Simulation summary

BaSr(O<sub>2</sub>)<sub>2</sub> [P4/mmm]; DFT-HSE06; cell volume: 92.22 Å³; number of formula units Z: 1
Ba<sub>2</sub>SrScO<sub>6</sub> [Fm-3m]; DFT-r2SCAN; cell volume: 678.7 Å³; number of atoms in the cell: 40; volume per atom: 16.97 Å³
TaV<sub>4</sub>C<sub>5</sub> [I4/m]; DFT-r2SCAN; cell volume: 188.6 Å³; number of atoms in the cell: 20
Ag<sub>2</sub>InAsTe<sub>4</sub> [I-4]; r2SCAN+rVV10; cell volume (16 atoms): 533.8 Å³
Y<sub>2</sub>Pt<sub>4</sub>PbGa [P-31m]; SevenNet-l3i5 (machine-learned potential); cell volume (Z = 3): 488.4 Å³
oP10-FeB<sub>4</sub>; DFT-PBEsol; cell volume (10 atoms): 70.37 Å³
GaP; DFT (LDA); cell volume (Z = 4): 156.5 Å³
LiBaBi [Pnma]; r2SCAN+rVV10; cell volume (12 atoms): 383.8 Å³; volume per atom: 31.98 Å³